Compound & Space group & Case & Theory & Result \\
\hline
CeMn(PO4)2 & P-3m1 & - & HSE06 & largest unsigned sphere-projected magnetic moment among manganese sites 4.25 μB \\
Ti2AlC & R-3m & -1% biaxial strain in the (11-20) plane & PBEsol & lowest optical phonon frequency at Γ (imaginary shown as negative) 183.8 cm-1 \\